Calculated properties

Task: estimate the MACE-MPA-0 (machine-learned potential) result for Fe3NiB4 [No. 31].
Answer: volume of the conventional unit cell (Z = 2) 125.5 Å³